First-principles data

We ran DFT (r2SCAN) on Mg2Cd2ZnSe5 (I-4m2, no. 119) and found that its cell volume per atom is 26.5 Å^3/atom.
We ran DFT (r2SCAN) on Li3Zn2SbO6 (C2/m) and found that its average on-site force constant of Li is 43 N/m, its average on-site force constant of Zn is 153 N/m, its average on-site force constant of Sb is 619 N/m and its average on-site force constant of O is 188 N/m.
When BaSrTi2Sn4O12 (I4mm, no. 107) ((001) plane strained biaxially by -1%) is calculated with DFT (r2SCAN), the calculated lowest direct bandgap is 1.938 eV.
When MgTi4S8 (R-3m) is calculated with DFT (r2SCAN), the saturation magnetization is 0.065 T and the spin polarisation at the Fermi level is 39 %.
We ran DFT (r2SCAN) on La6PdAg (I4/mmm, no. 139) and found that its electronic density of states at the Fermi level N(E_F) is 1.24 per eV per atom.
When FeRh4AgGa2 (P4/mmm) is calculated with DFT (r2SCAN), the interband contribution to ε_2 at 0.5 eV is 26, the interband contribution to ε_2 at 0.75 eV is 19, the interband contribution to ε_2 at 1 eV is 24, the interband contribution to ε_2 at 1.25 eV is 32, the interband contribution to ε_2 at 1.5 eV is 29 and the interband contribution to ε_2 at 2 eV is 25.
When ZnAl2GeN4 (I-42m, no. 121) is calculated with derived from r2SCAN and from AFQMC on cohesion (with the RPA's size correction), the AFQMC cohesive energy density is 0.4585 eV/Å³.
When ordered PbGe3.5Si0.5 (Imm2, no. 44) is calculated with DFT-PBEsol, the cell volume per atom is 25.7 Å^3/atom.